First-principles data

FeCo2Pb [Fm-3m] by r²SCAN+SOC -> total magnetic moment 6.0 μB/formula unit
Mg2Co2OF6 [Fd-3m] by r2SCAN -> magnetic moment per formula unit 0.00 μB
MgTaNbO6 [P-421m] by r2SCAN -> magnetic moment 0.00 μB/formula unit
Ru2InSb5 [Cc] by r²SCAN+rVV10 -> total moment μ_tot 0.00 μB per formula unit
Ca10(PO4)6Se [P-3] by r2SCAN -> magnetic moment 0.00 μB/formula unit
L10 FePt [P4/mmm] by HSE06 -> total magnetic moment 3.61 μB/formula unit
CdSiAs2 (cadmium silicon arsenide) [P-4m2] by r²SCAN+rVV10 -> magnetic moment 0.00 μB per formula unit
Mn2Rh4SnGe [P4/mmm] by r2SCAN -> net magnetic moment 10.05 μB per formula unit
CsCo2Se2 [I4/mmm] by r2SCAN -> net moment per formula unit 0.00 μB
Ba2SeCl2 [I4/mmm] by r²SCAN+rVV10 -> magnetic moment per formula unit 0.00 μB
Sc5N3S3 [Cm] by r2SCAN -> total spin moment 0.00 μB per formula unit
Pt3Si [Cmcm] by r2SCAN -> total moment μ_tot 0.00 μB per formula unit
BaMn3S4 [Pbcm] by r2SCAN -> total magnetic moment 0.00 μB/formula unit
Zr3Co2Ga4 [C2/m] by r2SCAN -> total spin moment 0.00 μB per formula unit
KNd2NbO6 [P21/c] by r²SCAN+rVV10 (remark: 4f moments left out) -> total spin moment per formula unit 0.00 μB
InSn2Cl5 [I4/mcm] by r2SCAN -> total magnetic moment per formula unit 0.00 μB
Ti5AlB8 [P63/mmc] by r2SCAN -> net magnetic moment 0.00 μB per formula unit
Rb2Ag2F7 [P-1] by r2SCAN -> magnetic moment 0.00 μB/formula unit
Pb2AlTaO6 [Fm-3m] by r2SCAN -> net magnetic moment 0.00 μB/formula unit
NdAlH6 [R-3m] by r²SCAN-L (remark: other calculations of this phase find no net moment) -> total magnetic moment 3.00 μB/formula unit
NaY2S3 [P-3m1] by r2SCAN -> total magnetic moment 0.00 μB per formula unit
MgCr2O4 [I41/amd] by PBEsol0 -> net magnetic moment 0.00 μB/formula unit
AuSb8Te [R-3m] by r2SCAN -> magnetic moment 0.00 μB per formula unit
Mg4HgS5 [P-3m1] by r²SCAN+rVV10 -> total magnetic moment 0.00 μB per formula unit